DFT results

triclinic CoPd2ZrO6 (P-1) by r2SCAN+U → volume 11.4 Å³ per atom
monoclinic CaCdAs (C2/m) by DFT (PBEsol) → volume 24.9 Å³ per atom
CaZr2Pd9 (P4/mmm) by DFT (r2SCAN) → volume 16.3 Å³ per atom
tetragonal Y2RuAl (P4/mmm) by hybrid DFT (HSE06) → volume 21.6 Å³ per atom